Simulation summary

Calculations on holes in α-tin(II) oxide with r2SCAN with spin–orbit coupling (remark: The undoped crystal's own electrons and holes change the coefficient by 10 μV/K or more up to 10²⁰ per cm³ at 300 K, up to 10²⁰ at 600 K and up to 10²⁰ at 900 K, and the second set's often at heavier doping and lower temperature too. Those values, of which some even have their sign reversed, hang on the gap, and on giving electrons and holes the same relaxation time. r2SCAN usually makes a gap too narrow. HSE06 gives these bands a gap of 0.27 eV) yield a Seebeck coefficient at 600 K (doping 1e+18 per cm³) of -88 μV/K, a Seebeck coefficient at 600 K (doping 1e+19 per cm³) of -73 μV/K, a Seebeck coefficient at 600 K (doping 1e+20 per cm³) of 93 μV/K and a Seebeck coefficient at 600 K (doping 1e+21 per cm³) of 69 μV/K.

With HSE06 with spin–orbit coupling, we obtain for holes in TiO2-II (Pbcn) a Seebeck coefficient at 600 K (doping 1e+18 per cm³) of 742 μV/K, a Seebeck coefficient at 600 K (doping 1e+19 per cm³) of 544 μV/K, a Seebeck coefficient at 600 K (doping 1e+20 per cm³) of 350 μV/K and a Seebeck coefficient at 600 K (doping 1e+21 per cm³) of 180 μV/K.

With HSE06 with spin–orbit coupling, we obtain for electrons as charge carriers in Ag<sub>3</sub>LaSe<sub>3</sub> (R-3, No. 148) a Seebeck coefficient at 600 K (doping 1e+18 per cm³) of -379 μV/K, a Seebeck coefficient at 600 K (doping 1e+19 per cm³) of -192 μV/K and a Seebeck coefficient at 600 K (doping 1e+20 per cm³) of -62 μV/K.

Calculations on holes in AgAlCdTe<sub>3</sub> (Cm, No. 8) with HSE06 with spin–orbit coupling yield a Seebeck coefficient at 600 K (doping 1e+18 per cm³) of 569 μV/K, a Seebeck coefficient at 600 K (doping 1e+19 per cm³) of 373 μV/K, a Seebeck coefficient at 600 K (doping 1e+20 per cm³) of 191 μV/K and a Seebeck coefficient at 600 K (doping 1e+21 per cm³) of 48 μV/K.

With r2SCAN with spin–orbit coupling, we obtain for electrons as charge carriers in MoS<sub>4</sub>Se<sub>4</sub>W<sub>3</sub> (P3m1, No. 156) (remark: The undoped crystal's own electrons and holes change the coefficient by 10 μV/K or more up to 10¹⁸ per cm³ at 900 K, and the second set's often at heavier doping and lower temperature too. Those values hang on the gap, and on giving electrons and holes the same relaxation time. r2SCAN usually makes a gap too narrow. HSE06 gives these bands a gap of 0.95 eV) a Seebeck coefficient at 600 K (doping 1e+18 per cm³) of -572 μV/K, a Seebeck coefficient at 600 K (doping 1e+19 per cm³) of -377 μV/K, a Seebeck coefficient at 600 K (doping 1e+20 per cm³) of -185 μV/K and a Seebeck coefficient at 600 K (doping 1e+21 per cm³) of -78 μV/K.

With r2SCAN with spin–orbit coupling, we obtain for holes in Al<sub>2</sub>Ru<sub>3</sub>Si<sub>3</sub> (P-1, No. 2) (remark: The undoped crystal's own electrons and holes change the coefficient by 10 μV/K or more up to 10¹⁸ per cm³ at 300 K, up to 10¹⁹ at 600 K and up to 10²⁰ at 900 K, and the second set's often at heavier doping and lower temperature too. Those values hang on the gap, and on giving electrons and holes the same relaxation time. HSE06 gives these bands a gap of 0.60 eV) a Seebeck coefficient at 600 K (doping 1e+18 per cm³) of 173 μV/K, a Seebeck coefficient at 600 K (doping 1e+19 per cm³) of 211 μV/K, a Seebeck coefficient at 600 K (doping 1e+20 per cm³) of 143 μV/K and a Seebeck coefficient at 600 K (doping 1e+21 per cm³) of 59 μV/K.

With hybrid DFT (HSE06), we obtain for electrons as charge carriers in β-ErLiO<sub>2</sub> a Seebeck coefficient at 600 K (doping 1e+18 per cm³) of -484 μV/K, a Seebeck coefficient at 600 K (doping 1e+19 per cm³) of -288 μV/K and a Seebeck coefficient at 600 K (doping 1e+20 per cm³) of -117 μV/K.

With HSE06 with spin–orbit coupling, we obtain for electrons as charge carriers in Cr<sub>2</sub>K<sub>2</sub>O<sub>8</sub>Pb (R-3m, No. 166) a Seebeck coefficient at 600 K (doping 1e+18 per cm³) of -670 μV/K, a Seebeck coefficient at 600 K (doping 1e+19 per cm³) of -471 μV/K, a Seebeck coefficient at 600 K (doping 1e+20 per cm³) of -273 μV/K and a Seebeck coefficient at 600 K (doping 1e+21 per cm³) of -90 μV/K.

Calculations on electrons as charge carriers in As<sub>2</sub>Ge<sub>3</sub>Se<sub>6</sub> (R-3m, No. 166) with r2SCAN with spin–orbit coupling (remark: The undoped crystal's own electrons and holes change the coefficient by 10 μV/K or more up to 10¹⁹ per cm³ at 600 K and up to 10²⁰ at 900 K, and the second set's often at heavier doping and lower temperature too. Those values, of which some even have their sign reversed, hang on the gap, and on giving electrons and holes the same relaxation time. r2SCAN usually makes a gap too narrow. HSE06 gives these bands a gap of 0.54 eV) yield a Seebeck coefficient at 600 K (doping 1e+18 per cm³) of -43 μV/K, a Seebeck coefficient at 600 K (doping 1e+19 per cm³) of -290 μV/K, a Seebeck coefficient at 600 K (doping 1e+20 per cm³) of -178 μV/K and a Seebeck coefficient at 600 K (doping 1e+21 per cm³) of -89 μV/K.

Calculations on holes in M-diniobium pentoxide with r2SCAN with spin–orbit coupling (remark: The holes are so heavy that they may hop rather than move in bands, which the calculation assumes) yield a Seebeck coefficient at 600 K (doping 1e+18 per cm³) of 810 μV/K, a Seebeck coefficient at 600 K (doping 1e+19 per cm³) of 611 μV/K, a Seebeck coefficient at 600 K (doping 1e+20 per cm³) of 412 μV/K and a Seebeck coefficient at 600 K (doping 1e+21 per cm³) of 211 μV/K.

With r2SCAN with spin–orbit coupling, we obtain for holes in C<sub>16</sub>H<sub>14</sub>CdN<sub>6</sub>S<sub>4</sub> (P-1, No. 2) (remark: The holes are so heavy that they may hop rather than move in bands, which the calculation assumes) a Seebeck coefficient at 600 K (doping 1e+18 per cm³) of 784 μV/K, a Seebeck coefficient at 600 K (doping 1e+19 per cm³) of 586 μV/K, a Seebeck coefficient at 600 K (doping 1e+20 per cm³) of 387 μV/K and a Seebeck coefficient at 600 K (doping 1e+21 per cm³) of 190 μV/K.

Calculations on holes in Cu<sub>2</sub>MgS<sub>4</sub>Si (Pmn2<sub>1</sub>, No. 31) with r2SCAN with spin–orbit coupling yield a Seebeck coefficient at 600 K (doping 1e+18 per cm³) of 685 μV/K, a Seebeck coefficient at 600 K (doping 1e+19 per cm³) of 487 μV/K, a Seebeck coefficient at 600 K (doping 1e+20 per cm³) of 296 μV/K and a Seebeck coefficient at 600 K (doping 1e+21 per cm³) of 138 μV/K.

Calculations on electrons as charge carriers in FO<sub>3</sub>TaZn (P-1, No. 2) with r2SCAN with spin–orbit coupling yield a Seebeck coefficient at 600 K (doping 1e+18 per cm³) of -726 μV/K, a Seebeck coefficient at 600 K (doping 1e+19 per cm³) of -528 μV/K, a Seebeck coefficient at 600 K (doping 1e+20 per cm³) of -331 μV/K and a Seebeck coefficient at 600 K (doping 1e+21 per cm³) of -144 μV/K.

With r2SCAN with spin–orbit coupling, we obtain for electrons as charge carriers in sillenite Bi<sub>12</sub>GeO<sub>20</sub> a Seebeck coefficient at 600 K (doping 1e+18 per cm³) of -632 μV/K, a Seebeck coefficient at 600 K (doping 1e+19 per cm³) of -434 μV/K, a Seebeck coefficient at 600 K (doping 1e+20 per cm³) of -241 μV/K and a Seebeck coefficient at 600 K (doping 1e+21 per cm³) of -78 μV/K.

With HSE06 with spin–orbit coupling, we obtain for electrons in Sn3GeTe4 (R3m) a Seebeck coefficient at 600 K (doping 1e+18 per cm³) of -29 μV/K, a Seebeck coefficient at 600 K (doping 1e+19 per cm³) of -240 μV/K, a Seebeck coefficient at 600 K (doping 1e+20 per cm³) of -150 μV/K and a Seebeck coefficient at 600 K (doping 1e+21 per cm³) of -91 μV/K.

With r2SCAN with spin–orbit coupling, we obtain for holes in GeIn<sub>4</sub>Sb<sub>2</sub>Te (I-42m, No. 121) (remark: The undoped crystal's own electrons and holes change the coefficient by 10 μV/K or more up to 10¹⁹ per cm³ at 300 K, up to 10¹⁹ at 600 K and up to 10¹⁹ at 900 K, and the second set's often at heavier doping and lower temperature too. Those values, of which some even have their sign reversed, hang on the gap, and on giving electrons and holes the same relaxation time. r2SCAN usually makes a gap too narrow. HSE06 gives these bands a gap of 0.22 eV) a Seebeck coefficient at 600 K (doping 1e+18 per cm³) of -39 μV/K, a Seebeck coefficient at 600 K (doping 1e+19 per cm³) of 184 μV/K, a Seebeck coefficient at 600 K (doping 1e+20 per cm³) of 151 μV/K and a Seebeck coefficient at 600 K (doping 1e+21 per cm³) of 59 μV/K.